DFT results

* Mg4Ru (I4/m): DFT (r2SCAN) electrons per atom (filled shells, Ru 4d) 8.2, band centre from the Fermi level (filled shells, Ru 4d) -1.39 eV